Crystal & Space group & Functional & Debye temperature T$_{D}$ [K] & experiment \\
\hline
europium & Im$\bar{3}$m & PBE0 & 128 & Eu (phase not stated): Debye temperature = 118 K (from elastic constants, at 0 K) \\